According to PBE, Fe₄YLa (F4̄3m, cubic) has a unit cell volume (24 atoms) of 403.4 Å³.

According to r2SCAN, In₃BiPbTl₂S₈ (C2/m, monoclinic) has a unit cell volume (30 atoms) of 756.6 Å³.

According to r2SCAN, Sc₂Ba₄NaB₈O₁₈Cl₃ (P4₂nm, tetragonal) has a unit cell volume of 1050 Å³, a number of formula units Z of 2 and a volume per atom of 14.58 Å³.

According to PET-MAD-S 1.6 (machine-learned potential), MgGa2 (C2/c) has a unit cell volume (12 atoms) of 222.4 Å³ and a volume per atom of 18.53 Å³.

At the r2SCAN level, GaTi₂ (P6₃/mmc, hexagonal) shows a unit cell volume of 95.78 Å³ and a number of formula units Z of 2.

At the r2SCAN level, MnNi2Pd (P4/mmm) shows a unit cell volume (4 atoms) of 49.88 Å³.

At the SG4 level, TlY₂CsTe₄ (P6̄m2, hexagonal) shows a unit cell volume of 281.1 Å³ and a number of atoms in the cell of 8.

At the PBEsol level, rhombohedral lanthanum gallate (R3̄c, rhombohedral) shows a unit cell volume (hexagonal axes) of 349.9 Å³ and a number of atoms in the cell of 30.

At the LDA level, Cd₂Ir (Fm3̄m, cubic) shows a unit cell volume (Z = 4) of 237.7 Å³.

According to SevenNet-0 (machine-learned potential), GaAlIn₂P₂As₂ (Pm, monoclinic) has a unit cell volume (8 atoms) of 197.7 Å³.

At the PET-MAD-S 1.6 (machine-learned potential) level, titanium orthosilicate (TiSiO₄) (F4̄3m, cubic) shows a unit cell volume of 489.7 Å³ and a number of atoms in the cell of 24.

At the r2SCAN+rVV10 level, TaFeTe₂ (Cm, monoclinic) shows a unit cell volume (8 atoms) of 194.6 Å³.

At the r2SCAN level, InGaS2 (Pmn21) shows a unit cell volume of 184.7 Å³, a number of formula units Z of 2 and a volume per atom of 23.09 Å³.

According to PBE, In₄PAs₃ (R3m, rhombohedral) has a unit cell volume (hexagonal axes) of 691.8 Å³ and a number of atoms in the cell of 24.

At the r2SCAN+rVV10 level, In5As3Se3 (Pmm2) shows a unit cell volume of 319.3 Å³ and a number of atoms in the cell of 11.

At the r2SCAN level, VNi (P4/nmm) shows a unit cell volume (4 atoms) of 47.20 Å³.